| Crystal | Symmetry | System | Method | Remark | Result |
|---|---|---|---|---|---|
| Ba2CaCoV2F14 | C2/c | - | r2SCAN+U | - | elastic constant (C44) 30.9 GPa; elastic constant (C55) 24.5 GPa; elastic constant (C66) 35.4 GPa; elastic constant (C15) -0.7 GPa; elastic constant (C25) -1.3 GPa; elastic constant (C35) 3.1 GPa |
| PbMgF6 | R-3 | hole-type charge carriers | HSE06 + spin-orbit coupling | The holes are so heavy that they may hop rather than move in bands, which the calculation assumes | Seebeck coefficient at 300 K (doping 1e+18 per cm³) 844 μV/K; Seebeck coefficient at 300 K (doping 1e+19 per cm³) 646 μV/K; Seebeck coefficient at 300 K (doping 1e+20 per cm³) 448 μV/K; Seebeck coefficient at 300 K (doping 1e+21 per cm³) 250 μV/K |